r²SCAN+U run on BaCo2F6 (P-31m) finished: unit cell volume (9 atoms) = 141.6 Å³
HSE run on Hf3NiO (Cmcm) finished: unit cell volume = 310.0 Å³, number of atoms in the cell = 20, volume per atom = 15.50 Å³
r²SCAN run on SnSi₃C₄ (Cm) finished: unit cell volume (16 atoms) = 188.5 Å³, volume per atom = 11.78 Å³
PET-OMAD-S (machine-learned potential) run on MgAg2GeTe4 (Ama2) finished: unit cell volume = 998.4 Å³, number of formula units Z = 4
r²SCAN run on Zn₂Mg₂S₃Te (Amm2) finished: unit cell volume = 374.3 Å³, number of atoms in the cell = 16
GGA-PBEsol run on HfAl₂BaO₆ (R32) finished: unit cell volume (hexagonal axes) = 323.6 Å³, number of formula units Z = 3, volume per atom = 10.79 Å³
r²SCAN run on Be₄LiBN₄ (R3̄m) finished: unit cell volume (hexagonal axes, Z = 3) = 227.1 Å³, volume per atom = 7.570 Å³
PET-OMAD-S (machine-learned potential) run on Mg₃Zn (P6̄m2) finished: unit cell volume = 80.40 Å³, number of formula units Z = 1
PET-MAD-S 1.6 (machine-learned potential) run on Na₄SiCN₄ (C2/m) finished: unit cell volume (20 atoms) = 290.6 Å³, volume per atom = 14.53 Å³
GGA-PBEsol run on ZnO (F-43m) finished: unit cell volume = 94.11 Å³, number of atoms in the cell = 8
HSE06+D3(BJ) run on V₂Te (P4/nmm) finished: unit cell volume (Z = 2) = 98.36 Å³
MACE-MPA-0 (machine-learned potential) run on BiInRb₂ (Cmcm) finished: unit cell volume = 716.6 Å³, number of atoms in the cell = 16
r²SCAN run on BiF3 (Pnma) finished: unit cell volume (16 atoms) = 212.2 Å³
r²SCAN run on Al₃Mn₄V₂C₃ (C2/c) finished: unit cell volume (Z = 4) = 555.8 Å³
SevenNet-0 (machine-learned potential) run on In2GeHfO7 (Cm) finished: unit cell volume = 319.4 Å³, number of formula units Z = 2
GGA-PBE run on BiRbCs₂F₆ (Fm3̄m) finished: unit cell volume (Z = 4) = 993.4 Å³, volume per atom = 24.83 Å³
HSE06+D3 run on chalcopyrite SnCdP₂ finished: unit cell volume (16 atoms) = 391.7 Å³
r²SCAN run on Cu₄Bi₂S₅ (R3̄m) finished: unit cell volume (hexagonal axes) = 658.7 Å³, number of atoms in the cell = 33
LDA run on Li₂KCsS₂ (P4mm) finished: unit cell volume = 134.4 Å³, number of formula units Z = 1
r²SCAN run on zircon-type YPO₄ finished: unit cell volume = 287.1 Å³, number of formula units Z = 4
HSE run on Pt2Cu3 (C2/m) finished: unit cell volume = 133.9 Å³, number of formula units Z = 2
r²SCAN run on B2 PtAl (Pm-3m) finished: unit cell volume (2 atoms) = 28.83 Å³
rigid-ion Morse (force field) run on ZnMg₅O₆ (P2/m) finished: unit cell volume (12 atoms) = 113.4 Å³
PET-OMat-S (machine-learned potential) run on MoZr₃Se₆ (R3̄) finished: unit cell volume (hexagonal axes) = 675.5 Å³, number of formula units Z = 3, volume per atom = 22.52 Å³